Calculated properties

ScGaN₂ (space group Pmm2); DFT (PBEsol); unit cell volume: 124.1 Å³; number of formula units Z: 3
CdZnP4 (space group P41); r²SCAN+rVV10; unit cell volume: 508.3 Å³; number of formula units Z: 4; volume per atom: 21.18 Å³
HfZr₂Rh₆Ga₃ (space group Immm); PET-MAD-S 1.6 (machine-learned potential); unit cell volume: 373.3 Å³; number of atoms in the cell: 24
La₂CN₂O₂ (space group P-3m1); SevenNet-0 (machine-learned potential); unit cell volume (Z = 1): 117.7 Å³